Computed values

r²SCAN gives rhombohedral Cu1 O2 Zr4 in R$\bar{3}$m a magnetic moment per atom of 0.00 Bohr magnetons per atom.

r²SCAN predicts that tetragonal Li1 O6 Ta1 Te1 in P4$_{2}$nm has a magnetic moment per atom of 0.00 Bohr magnetons per atom.

r²SCAN gives cubic Fe1 In1 Ir1 Zr1 in F$\bar{4}$3m a magnetic moment per atom of 0.00 Bohr magnetons per atom.

r²SCAN+U+rVV10 gives monoclinic Fe2 N4 O13 in C2 a magnetic moment per atom of 0.00 Bohr magnetons per atom.

rev-vdW-DF2+SOC gives hexagonal Cr1 Mn1 S4 in P$\bar{6}$m2 ((1+1) SL) a magnetic moment per atom of 0.17 Bohr magnetons per atom.

r²SCAN gives FeCoPd6 in P4/mmm (-2.25% biaxial strain in the (001) plane, other dimensions held) a magnetic moment per atom of 0.95 Bohr magnetons per atom.

r²SCAN predicts that trigonal Cl6 Mn1 Sn1 in P312 (at the lattice parameters of MgSnCl$_{6}$) has a magnetic moment per atom of 0.62 Bohr magnetons per atom.

r²SCAN+U gives triclinic Mo7 O56 P16 V1 in P$\bar{1}$ a magnetic moment per atom of 0.19 Bohr magnetons per atom.

r²SCAN gives tetragonal O6 Os2 Zn1 in P4$_{2}$/mnm a magnetic moment per atom of 0.00 Bohr magnetons per atom.

r²SCAN gives orthorhombic Mg1 Si5 in Cmcm a magnetic moment per atom of 0.00 Bohr magnetons per atom.

r²SCAN+rVV10 predicts that monoclinic Se3 Si2 in C2 has a magnetic moment per atom of 0.00 Bohr magnetons per atom.

r²SCAN gives VSi2O6 in P-1 (remark: the magnetic order is undecided) a magnetic moment per atom of 0.11 Bohr magnetons per atom.

r²SCAN gives tetragonal N2 W1 Zr1 in P4/mmm (remark: the magnetic order is undecided) a magnetic moment per atom of 0.00 Bohr magnetons per atom.

r²SCAN+rVV10 gives pyroxene-type BiGaO$_{3}$ a magnetic moment per atom of 0.00 Bohr magnetons per atom.

r²SCAN+rVV10 gives monoclinic Dy2 Tb3 Te6 in C2/m (remark: 4f moments left out) a magnetic moment per atom of 0.00 Bohr magnetons per atom.

r²SCAN gives Ba4Ca2NdAgHf8O24 in Pm (remark: 4f moments left out) a magnetic moment per atom of 0.00 Bohr magnetons per atom.